Calculated properties

hybrid DFT (HSE06) predicts that tetragonal Ba2SrRuSe6 (I4/m) (remark: doubtful: it includes the strain energy of another functional's geometry) has a formation energy of -1.28 eV per atom. r2SCAN+rVV10 with HSE06 band edges gives Tb at the La position (Tb_La) in rhombohedral KLaS2 (R-3m) a non-4f unpaired-electron count for net charge +2 of 0.00, a non-4f unpaired-electron count for net charge +1 of 1 and a non-4f unpaired-electron count for net charge 0 of 0.00. DFT (r2SCAN) predicts that an orthorhombic CrB4(001) slab (Immm) (outermost layer 2 B, subsurface Cr) has an electron work function of 5.95 eV. r2SCAN+rVV10 predicts that monoclinic Rb2NaBP2 (C2/m) has an average Rb Bader charge of 0.77 e, an average Na Bader charge of 0.81 e, an average B Bader charge of -1.08 e and an average P Bader charge of -0.64 e. DFT (r2SCAN) gives tetragonal Tl2NpO4 (I4/mmm) a nearest-neighbour bond length d(Np–O) of 1.89 Å and a nearest-neighbour bond length d(Tl–O) of 2.97 Å. hybrid DFT (HSE06) gives tetragonal LiAc2CoO6 (I4/mmm) a calculated band gap of 1.75 eV. r2SCAN+rVV10 with HSE06 band edges gives SnO(001)/cubic ZnS(100) a valence band offset ΔEv (positive if lower in ZnS) of 0.96 eV and a conduction band offset ΔEc (positive if lower in ZnS) of -2.20 eV. r2SCAN+rVV10 predicts that ZnTe (P63mc) has a formation energy of -0.53 eV per atom. In the lab, ZnTe (zincblende (B3), F-43m) shows a formation enthalpy of -0.624 eV/atom (298 K). r2SCAN+U predicts that rhombohedral Rb2TlNiF6 (R-3) has a calculated direct band gap of 1.52 eV and a calculated electronic band gap Eg with SOC included of 0.84 eV. HISS predicts that rhombohedral InGa3AlSb5 (R3m) (+2% (0001) biaxial strain) has a volume per atom of 30.6 Å^3/atom. DFT (r2SCAN) gives trigonal BiInRuO6 (P-31c) a Drude plasma energy ħΩ_p of 1.37 eV, an rms band velocity at the Fermi level of 2.36 ×10⁵ m/s, a resistivity–mean free path product (ρλ) of 81.9 ×10⁻¹⁶ Ω m², a ħω_p,min of 1.27 eV, a Drude plasma energy (maximum over directions) of 1.41 eV and a resistivity–mean free path product along the best axis of 79.1 ×10⁻¹⁶ Ω m². r2SCAN+rVV10 predicts that K3Bi(0001) deposited on Si(111) has a smallest cross-interface atomic separation of 2.71 Å. r2SCAN+rVV10 shifted to the HSE06 gap predicts that orthorhombic Ba5Ge2Br2 (Cmce) has a calculated offset of the absorption onset above the band gap of 0.07 eV, a lowest photon energy with direct absorption coefficient α_dir ≥ 10 μm⁻¹ of 1.12 eV, a linear absorption coefficient (direct transitions, 589 nm) of 37 per μm and a maximum theoretical PV efficiency for a 0.5-micrometer-thick absorber (direct absorption only) of 12.4 %. r2SCAN and r2SCAN+rVV10 predicts that beta-HfNCl has a high-frequency dielectric constant ε∞ of 4.85, an ε_ion of 5.52, a RI of 2.20, a birefringence Δn of 0.335, a below-gap reflectance of 0.141 and an electronic part of the polarisability (αel) of 6.81 Å³ per formula unit. DFT (r2SCAN) gives hole self-trapping in rhombohedral AgBS2 (R3c) (remark: no self-trapped carrier was found) an EST of 0.00 eV. r2SCAN + spin-orbit coupling gives electrons in KYP2O7 (Cmcm) a Seebeck coefficient α for a doping density of 1e+18/cm³ at 900 K of -552 μV/K, a Seebeck coefficient α for a doping density of 1e+19/cm³ at 900 K of -356 μV/K and a Seebeck coefficient α for a doping density of 1e+20/cm³ at 900 K of -170 μV/K.